crystal, method, stiffness coefficient c11 [GPa], stiffness coefficient c12 [GPa], stiffness coefficient c13 [GPa], stiffness coefficient c22 [GPa], stiffness coefficient c23 [GPa], stiffness coefficient c33 [GPa]
β-tellurium monoiodide, r²SCAN+rVV10, 22.8, 12.7, 5.8, 44.9, 2.6, 34.7